Calculated properties

WSeS in P-6m2
functional: r2SCAN and r2SCAN+rVV10
maximum Pockels coefficient r_max: 0.24 pm/V
maximum n³r: 12.5 pm/V
maximum n³r/ε with ε along the applied field: 0.90 pm/V

AgNaGeBr4 in Imma
functional: r2SCAN+rVV10
E_form: -0.84 eV per atom

AlZn2CaSi in I-4m2
functional: DFT-r2SCAN
intensity reflection coefficient at 450 nm: 61 %
intensity reflection coefficient at 550 nm: 60 %
intensity reflection coefficient at 633 nm: 51 %
intensity reflection coefficient at 650 nm: 49 %

AlAuSe2 in Ibam, Si at the Al position
functional: r2SCAN+rVV10 with HSE06 band edges
E_ZPL (hole capture, initial charge 0): 1.20 eV
Franck–Condon relaxation energy on hole trapping by the 0 charge state: 0.56 eV
avg. phonon energy (h⁺ capture at q = 0): 19 meV
lower bound on the Huang–Rhys factor S for hole capture in charge state 0: 29.4
classical nonradiative hole-trapping barrier (defect charge 0 before capture): 0.18 eV
E_em (radiative h⁺ capture, initial charge 0): 0.64 eV

Ru-1212 (RuCu2GdSr2O8) in P4/mmm
functional: r2SCAN+U
E_form: -2.19 eV per atom

K3CuSe2 in R-3c
functional: r2SCAN+rVV10
distance to the convex hull: 8 meV atom⁻¹
crystal binding energy relative to isolated atoms: 3.09 eV per atom
density ρ: 2.83 g/cm^3

Rb2PO3F in Pnma
functional: DFT-r2SCAN
EFG V_zz (P): 9.90 ×10²¹ V/m²
phosphorus electric field gradient (EFG) asymmetry parameter: 0.03
EFG V_zz (F): 15.6 ×10²¹ V/m²
fluorine electric field gradient (EFG) asymmetry parameter: 0.02

BiSnPt2 in P-6m2, (11-20) face, t_film = 6.4 Å
functional: AM05
remark: doubtful: it includes the strain energy of another functional's geometry
surface energy σ: 1.04 J/m2

Pd2Rb3KH4 in Amm2, -1.6% [010] uniaxial strain
functional: DFT-PBEsol
frequency of the lowest Γ-point optical mode (negative values denote imaginary frequencies): 36.09 cm^-1

amorphous B75Si25 at 2.494 g/cm³
functional: r2SCAN+rVV10
remark: a learned potential made the glass
isochoric specific heat capacity from harmonic phonons at 100 K: 0.216 kJ/(kg K)
isochoric specific heat capacity from harmonic phonons at 150 K: 0.430 kJ/(kg K)
isochoric specific heat capacity from harmonic phonons at 200 K: 0.637 kJ/(kg K)
isochoric specific heat capacity from harmonic phonons at 250 K: 0.817 kJ/(kg K)
isochoric specific heat capacity from harmonic phonons at 300 K: 0.966 kJ/(kg K)
isochoric specific heat capacity from harmonic phonons at 400 K: 1.18 kJ/(kg K)

Ni3YSi in P4mm
functional: DFT-r2SCAN
remark: metallic, and in good metals electrons carry most of the heat
Pugh's ratio B/G: 2.35
longitudinal wave speed c_L: 5.83 km s⁻¹
transverse wave speed c_T: 3.04 km s⁻¹
average sound speed v_avg: 3.40 km s⁻¹
Debye temperature (Θ_D): 415 K
κ_L,min: 1.1 W m-1 K-1

InTiSnI6 in C2
functional: r2SCAN+U+rVV10
distance to the convex hull: 52 meV atom⁻¹
density ρ: 4.70 g/cm^3
formation energy with SOC: -0.640 eV per atom

C12H28BrN in I-4
functional: r2SCAN+rVV10
average partial charge on carbon by Bader partitioning: 0.08 e
average partial charge on hydrogen by Bader partitioning: 0.03 e
average partial charge on nitrogen by Bader partitioning: -1.00 e
average partial charge on bromine by Bader partitioning: -0.77 e

Cu2SrGeSe4 in Ama2, La at the Sr position, under the most favorable growth conditions for the defect
functional: r2SCAN with HSE06 band edges
formation energy at the VBM for charge state +1: -0.16 eV
formation energy at the VBM for charge state -1: 2.90 eV

InSrBa in C2/m
functional: DFT-r2SCAN
resistivity–mean free path product along the worst axis: 183 ×10⁻¹⁶ Ω m²
current spin polarization: 95 %

In2AsP in I-42d, temperature: 300, mass of: As, mass: 121.8
functional: Boltzmann equation in r2SCAN, with As's mass set to 121.8
r2SCAN Boltzmann-transport lattice thermal conductivity κ_lat at 300 K, averaged over x, y and z, with the mass of one element artificially changed: 17.40 W m-1 K-1
lattice thermal conductivity along the most conductive direction at 300 K (BTE, r2SCAN, atomic mass of one element changed): 17.61 W m-1 K-1
κ_lat along the lowest-conductivity axis (T = 300 K, BTE, r²SCAN, mass of one atomic species changed): 17.00 W m-1 K-1
κ_L,max/κ_L,min at 300 K (r²SCAN, BTE, mass of one element modified): 1.04
r2SCAN BTE isotope-pure κ_ph at T = 300 K, averaged over directions, with one element assigned a different mass: 17.43 W m-1 K-1
mean fractional linewidth ⟨Γ/ω⟩ at T = 300 K from the phonon BTE (r2SCAN, one element assigned a different mass): 0.50 %

C12H12CaN2O8 in P21/c
functional: r2SCAN+rVV10
depth of the monolayer conduction band minimum below the vacuum level: 2.96 eV
layer thickness between outermost atomic planes: 6.93 Å
strain ε of the layer when freed from the bulk: 0.0 %
interlayer spacing in the crystal: 7.74 Å
minimum interatomic separation between neighbouring layers: 1.74 Å

Pt3Ti4 in I4/mmm
functional: DFT-PBEsol
E_form: -0.75 eV per atom

Zr2CrHf2Mn in Cmcm
functional: DFT-PBEsol
frequency of the lowest Γ-point optical mode (negative values denote imaginary frequencies): -89.38 cm^-1

Ga4BN4As in R3m
functional: DFT (LDA)
density of states within about 0.2 eV of the Fermi energy: 0.117 states/eV per atom

Tb3WO9B in P63, Zr at the Tb position
functional: r2SCAN with HSE06 band edges
remark: further charges may be stable
E_ZPL (hole capture, initial charge 0): 3.95 eV
Franck–Condon relaxation energy on hole trapping by the 0 charge state: 0.93 eV
avg. phonon energy (h⁺ capture at q = 0): 76 meV
lower bound on the Huang–Rhys factor S for hole capture in charge state 0: 12.3
classical nonradiative hole-trapping barrier (defect charge 0 before capture): 2.43 eV
E_em (radiative h⁺ capture, initial charge 0): 3.01 eV

AlGaO3 in Pna21
functional: DFT-r2SCAN
bulk elastic modulus: 210 GPa

NbCaSbO6 in Cm
functional: r2SCANh
remark: doubtful: it includes the strain energy of another functional's geometry
formation energy referenced to the C2/m phases of CaNb2O6 and CaSb2O6: 20.78 meV atom⁻¹

Be17Fe2 in R-3m
functional: DFT-r2SCAN
E_form: -0.06 eV per atom